compound & symmetry & method & mean static relative permittivity ε$_s$ & mean polar phonon frequency [meV] & mean energy of the phonon modes ⟨E$_{ph}$⟩ [meV] & observed \\
\hline
alpha-SrSiO3 & C2/c & r2SCAN & 7.2 & 54 & 54 & static permittivity 7 (approximate value) \\